formula	symmetry	case	functional	mean outward shift of the defect site's first shell of neighbours [Å]	largest shift of a host atom [Å]
ordered In0.25Ga0.75P0.875As0.125	Cm, #8	neutral phosphorus vacancy defect (site 5 of 5), 32 atoms/cell	r2SCAN	-0.095	0.759
NiYB4	I4/mmm, #139	neutral nickel vacancy defect, 24 atoms/cell	r2SCAN	0.028	0.081
Pd7Ti	Fm-3m, #225	neutral titanium-on-palladium antisite (next to 10 Pd and 2 Ti), 32 atoms/cell	r2SCAN	-0.013	0.183
Ni6SrP2	P4/mmm, #123	neutral phosphorus vacancy defect, 36 atoms/cell	r2SCAN	-0.089	0.090
Ni3PdN	C2/m, #12	neutral nickel vacancy defect (site 1 of 3), 30 atoms/cell	r2SCAN	0.075	0.075
ordered Cd0.125Hg0.125Zn0.75Se	P-42m, #111	neutral selenium vacancy defect (next to 1 Cd and 3 Zn), 32 atoms/cell	r2SCAN	-0.191	1.123
AlZr4Ge7	C2, #5	neutral germanium vacancy defect (site 3 of 5), 48 atoms/cell	r2SCAN	-0.015	0.097
Ni2Pt9Co	P4/mmm, #123	neutral platinum vacancy defect (site 3 of 4), 48 atoms/cell	PBEsol	-0.056	0.078